formula; symmetry; case; functional; remark; result
SrCrSn(PO4)3; R-3; -; HSE; -; "calculated direct band gap 5.39 eV; bandgap calculated with spin–orbit coupling (SOC) 5.37 eV"
zinc selenite; Pnma; N_O, Wyckoff position 8d at (0.19, 0.08, 0.37); r2SCAN with HSE06 band edges; -; "ε(−/0) − E_v 1.72 eV; E_c − ε(−/0) 3.46 eV"
Rh4BeSi2; P4/mmm; -; r²SCAN; -; average interband dielectric loss factor ε″ over the 800–2500 nm band 14
FeNi; C2/m; -; r²SCAN; -; "V_zz(Fe) 1.30 ×10²¹ V/m²; Fe quadrupolar asymmetry parameter η_Q 0.73; V_zz(Ni) 1.47 ×10²¹ V/m²; Ni quadrupolar asymmetry parameter η_Q 0.51; Ni NQCC (absolute value) 5.78 MHz; highest nuclear quadrupole resonance frequency of nickel 3.01 MHz"
YCuAl; Pnma; -; r²SCAN; -; "volume-specific absorption cross-section σ_abs/V of a small sphere in H₂O (400–700 nm) 23 μm²/μm³; volume-specific absorption cross-section σ_abs/V of a small sphere in H₂O (700–1350 nm) 5.7 μm²/μm³"
CsRb2CdH5; I4/mcm; V_H, 4c site (0, 0, 0), in equilibrium with the host's decomposition products; r2SCAN with HSE06 band edges; further charges may be stable; defect formation enthalpy with the Fermi energy at midgap 0.04 eV
SrIr4Si3; P4/mmm; -; r²SCAN; -; "unscreened Drude plasma frequency ħω_p 4.93 eV; minimum unscreened plasma energy over polarizations 4.62 eV; lowest plasmon energy ħω_pl 20.59 eV; solar absorptance α_s (opaque) 44 %; T_vis of a 10 nm film 29 %; spectral width of the hyperbolic regime 0.00 eV"
α-MoB (001)/half-Heusler NdPdBi (100) Schottky contact; -; -; r2SCAN+rVV10 with HSE06 band edges; "this method failed a lab check: a barrier's change between two metals on one substrate; 4f levels left out"; "n-SBH 0.29 eV; p-SBH -0.08 eV"
NbPd2; Immm; -; r²SCAN; -; N(E_F) 0.58 per eV per atom
BeB10C4; C2; -; r²SCAN; -; "ρ_calc 2.59 g/cm3; energy above the convex hull of competing phases 140 meV atom⁻¹; cohesive energy 6.42 eV atom⁻¹"
C23H29O4P; P1; -; r2SCAN+rVV10; -; "electron DOS effective mass 10 m_e; effective density of states in the conduction band at 300 K 8.1e+20 per cm³; gap to the next-higher conduction band 0.23 eV; effective hole mass 18 m_e; m*_DOS,h 11 m_e; hole effective density of states (Nv) at 300 K 9.1e+20 per cm³"
Mo5Pt3; Cmmm; -; r²SCAN; -; "imaginary part of the interband dielectric function at 0.5 eV 132; imaginary part of the interband dielectric function at 0.75 eV 91; imaginary part of the interband dielectric function at 1 eV 67; imaginary part of the interband dielectric function at 1.25 eV 55; imaginary part of the interband dielectric function at 1.5 eV 43; imaginary part of the interband dielectric function at 2 eV 33"
TlLaSe2; R-3m; -; r2SCAN+rVV10; -; conduction-band effective mass 1.20 m_e
KNa2BiI6; C2; -; r2SCAN+rVV10; -; "energy above the convex hull 26 meV atom⁻¹; cohesive energy 2.56 eV atom⁻¹; ρ_calc 4.36 g/cm3; DFT+SOC formation energy -1.069 eV atom⁻¹"
Lu(ClO4)3·3H2O; P-1; -; r2SCAN+rVV10; -; "energy above the convex hull 58 meV atom⁻¹; cohesive energy 3.42 eV atom⁻¹; ρ_calc 3.19 g/cm3"
Ca2Pt4InGa3; P-4m2; -; r²SCAN; -; "mean Ca Bader volume 13.7 Å³; mean Pt Bader volume 25.7 Å³; mean In Bader volume 18.2 Å³; mean Ga Bader volume 15.0 Å³"
Y4PdTe2Se; P2/m; -; r2SCAN+rVV10; -; volume 26.7 A^3/atom
orthorhombic Ba2ZnSb2 (110)/orthorhombic InPO4 (010) stack; -; -; r2SCAN+rVV10 with HSE06 band edges; -; "valence band lineup (film measured from the substrate) 3.80 eV; conduction band lineup (film measured from the substrate) -0.11 eV"
SrLaFeO4; I4mm; -; r2SCAN+U; -; "K/G 1.96; P-wave velocity V_P 6.48 km/s; shear sound velocity 3.57 km/s; Debye sound velocity v_D 3.98 km/s; T_Debye 496 K; glass limit of κ_lat 1.3 W/(m·K)"
Fe6CoIr; P4/mmm; -; r²SCAN; -; "reflectivity (450 nm) 51 %; reflectivity (550 nm) 57 %; reflectivity (633 nm) 59 %; reflectivity (650 nm) 59 %"
ordered ScIn0.5Al0.5; P4/mmm; -; r²SCAN; -; "CIE 1976 lightness 75; a* value 1; color parameter b* -1; colour coordinate C* (CIELAB) 2"
K2Pt(NO2)4Cl2; P21/c; -; r²SCAN; -; "electron effective mass at 4° from the a axis 1.2 m_e; electron m* (∥ b) 4.1 m_e; electron effective mass at 4° from c* 4.5 m_e"
CdAu2Al; P4/mmm; -; HSE; -; bulk modulus B_0 112 GPa
SnICl; Pnma; hole carriers; r2SCAN+SOC; -; "Seebeck coefficient at 600 K and a carrier concentration of 1e+18 cm⁻³ 747 uV/K; Seebeck coefficient at 600 K and a carrier concentration of 1e+19 cm⁻³ 549 uV/K; Seebeck coefficient at 600 K and a carrier concentration of 1e+20 cm⁻³ 350 uV/K; Seebeck coefficient at 600 K and a carrier concentration of 1e+21 cm⁻³ 155 uV/K"
GdPuCl6; C2; -; r2SCAN+rVV10; -; "energy separation to the next valence band of the same spin 0.15 eV; splitting between the highest spin-up and highest spin-down valence states 2.30 eV"
Pm-3m ErMg(100) on R-3m LaCuO2(01-12); -; -; r2SCAN+rVV10; this method failed a lab check: work of separation; work of separation 1.68 J/m²
Fe3Rh4Ge; P4/mmm; -; r²SCAN; -; bulk modulus B_0 219 GPa
NiZr(BO3)2; R-3; V_O^×, O-rich conditions; r2SCAN+U; -; formation enthalpy 6.82 eV
Ag3Au3In; P63/m; -; r²SCAN; -; "volume-specific absorption cross-section σ_abs/V of a small sphere in H₂O (400–700 nm) 29 μm²/μm³; volume-specific absorption cross-section σ_abs/V of a small sphere in H₂O (700–1350 nm) 1.5 μm²/μm³"
zinc blende ZnS; F-43m; Na_i migration, q=+1; HSE; -; 3D migration barrier 0.98 eV
CaFe2O4-type monocalcium gallate; -; -; HSE; -; calculated VBM–CBM gap 5.04 eV
La2Ni4AgSi3; P-4m2; -; r²SCAN; -; "CIE 1976 lightness 77; a* value -2; color parameter b* 8; colour coordinate C* (CIELAB) 8"